1. AuAlSe2 (P42/m), at 300 K: r2SCAN+rVV10 frequency below which phonons contribute 50% of κL 31 cm⁻¹, frequency below which phonons contribute 90% of κL 148 cm⁻¹
2. BaNd2PtO5 (P4/mbm), at 300 K: r²SCAN frequency below which phonons contribute 50% of κL 56 cm⁻¹, frequency below which phonons contribute 90% of κL 301 cm⁻¹
3. CaAl2SiO4(OH)4 (I41/a), at 300 K: r²SCAN frequency below which phonons contribute 50% of κL 91 cm⁻¹
4. SnCrAlO6 (P42nm), 600 K: r2SCAN+U frequency below which phonons contribute 50% of κL 90 cm⁻¹, frequency below which phonons contribute 90% of κL 281 cm⁻¹
5. AlFeCe3S7 (P63), 300 K: r²SCAN frequency below which phonons contribute 50% of κL 37 cm⁻¹, frequency below which phonons contribute 90% of κL 120 cm⁻¹
6. In3CuP2S2 (P-4m2), 300 K: r²SCAN frequency below which phonons contribute 50% of κL 37 cm⁻¹, frequency below which phonons contribute 90% of κL 87 cm⁻¹
7. SnTl2O3 (Pnma), 300 K: r²SCAN frequency below which phonons contribute 50% of κL 76 cm⁻¹, frequency below which phonons contribute 90% of κL 218 cm⁻¹
8. SnCdSbAs (I212121), 300 K: r2SCAN+rVV10 frequency below which phonons contribute 50% of κL 25 cm⁻¹, frequency below which phonons contribute 90% of κL 77 cm⁻¹
9. Pd2Y2O5 (P42/m), 300 K: r²SCAN frequency below which phonons contribute 50% of κL 60 cm⁻¹, frequency below which phonons contribute 90% of κL 162 cm⁻¹
10. FeB (Cmcm), at 300 K: r²SCAN frequency below which phonons contribute 50% of κL 151 cm⁻¹, frequency below which phonons contribute 90% of κL 212 cm⁻¹
11. GeVO4 (Cmmm), at 300 K: r2SCAN+U frequency below which phonons contribute 50% of κL 124 cm⁻¹, frequency below which phonons contribute 90% of κL 317 cm⁻¹
12. Ir2HgS4 (Fd-3m), 600 K: r²SCAN frequency below which phonons contribute 50% of κL 41 cm⁻¹, frequency below which phonons contribute 90% of κL 156 cm⁻¹
13. inverse perovskite Sr3SbN, 300 K: r2SCAN+rVV10 frequency below which phonons contribute 50% of κL 67 cm⁻¹, frequency below which phonons contribute 90% of κL 307 cm⁻¹
14. Al2MgTeS6 (C2/c), 300 K: r²SCAN frequency below which phonons contribute 50% of κL 42 cm⁻¹, frequency below which phonons contribute 90% of κL 161 cm⁻¹
15. BaVS2O8 (R-3), 300 K: r2SCAN+U frequency below which phonons contribute 50% of κL 54 cm⁻¹, frequency below which phonons contribute 90% of κL 162 cm⁻¹
16. Ba3P4O13 (P-1), 300 K: r²SCAN frequency below which phonons contribute 50% of κL 46 cm⁻¹